1. Bi$_2$Rh$_2$O$_7$ pyrochlore: SCAN volume of the unit cell 1082 Å³, number of atoms in the cell 88
2. monoclinic TaMoReS$_6$ (Cm): PET-OMAD-S+D3(BJ) (machine-learned potential) volume of the unit cell 296.6 Å³, number of formula units Z 2
3. HfTaC2 (P4/mmm): DFT (PBEsol) volume of the unit cell 46.01 Å³, number of atoms in the cell 4
4. LiScHfZrS6 (C2): r²SCAN+rVV10 volume of the unit cell 424.4 Å³, number of formula units Z 2
5. trigonal InGaTe$_2$ (P-3m1): rVV10 volume of the unit cell 275.2 Å³, number of atoms in the cell 8
6. tetragonal NbRh$_2$Co (P4/mmm): HSE06 hybrid DFT volume of the unit cell (4 atoms) 53.61 Å³
7. monoclinic Na$_2$NiZnO$_4$ (P2/m): HSE06 hybrid DFT volume of the unit cell 80.42 Å³, number of formula units Z 1
8. BaMgS2O8 (R-3): r2SCAN meta-GGA volume of the unit cell (hexagonal axes) 457.3 Å³, number of formula units Z 3, volume per atom 12.70 Å³